Simulation summary

La2SeSF2 in P4mm, no. 99; r²SCAN; maximum polar LO phonon wavenumber 387 cm-1
Ca2AlTiSi2O9F in P1, no. 1; r²SCAN; maximum polar LO phonon wavenumber 1029 cm-1
sulvanite Cu3NbTe4 in P-43m, no. 215; r2SCAN and r2SCAN+rVV10; maximum polar LO phonon wavenumber 265 cm-1
hexagonal tungsten disilicide; r²SCAN; maximum polar LO phonon wavenumber 438 cm-1
MgSnAsP in I2_12_12_1, no. 24; r2SCAN and r2SCAN+rVV10; maximum polar LO phonon wavenumber 373 cm-1
CaC2O4·3H2O in P-1, no. 2; r2SCAN and r2SCAN+rVV10; maximum polar LO phonon wavenumber 3632 cm-1
SrLaAuTe2Se in Cmcm, no. 63; r2SCAN and r2SCAN+rVV10; maximum polar LO phonon wavenumber 176 cm-1
Cu2BeGeTe4 in I-4; r2SCAN and r2SCAN+rVV10; maximum polar LO phonon wavenumber 451 cm-1
Co(PF6)2 in P-1, no. 2; r2SCAN+U+rVV10 and HSE06; maximum polar LO phonon wavenumber 982 cm-1
Ba3AgSbO6 in R-3c, no. 167; r²SCAN; maximum polar LO phonon wavenumber 590 cm-1
ZnBeS2 in R3m, no. 160; r²SCAN; maximum polar LO phonon wavenumber 633 cm-1
CrIrF6 in R-3, no. 148; r2SCAN+U and HSE06; maximum polar LO phonon wavenumber 674 cm-1
Co(HSeO3)2·2H2O in P2_1/c, no. 14; r2SCAN+U+rVV10 and HSE06; maximum polar LO phonon wavenumber 3549 cm-1
Cu2ScAlO4 in P-3m1, no. 164; r²SCAN; maximum polar LO phonon wavenumber 807 cm-1
Rb2Cr2O7 in C2/c; r²SCAN; maximum polar LO phonon wavenumber 1040 cm-1
GaGeAsSe in P3m1, no. 156; r2SCAN and r2SCAN+rVV10; maximum polar LO phonon wavenumber 318 cm-1
AlWO4 in C2/m, no. 12; r2SCAN+U; maximum polar LO phonon wavenumber 900 cm-1
cubic rubidium hexafluoromanganate(IV); r2SCAN+U and HSE06; maximum polar LO phonon wavenumber 676 cm-1
ScF3 in R-3c; r²SCAN; maximum polar LO phonon wavenumber 671 cm-1
AgPd(BF4)F2 in P1, no. 1; r²SCAN; maximum polar LO phonon wavenumber 1174 cm-1
Ag3TaS4 in P-43m, no. 215; r2SCAN and r2SCAN+rVV10; maximum polar LO phonon wavenumber 383 cm-1
BaLaON in Pca2_1, no. 29; r²SCAN; maximum polar LO phonon wavenumber 525 cm-1
KNbS2 in P6_3/mmc, no. 194; r²SCAN; maximum polar LO phonon wavenumber 410 cm-1
Sc7V9O24 in P1, no. 1; r2SCAN+U and HSE06; maximum polar LO phonon wavenumber 738 cm-1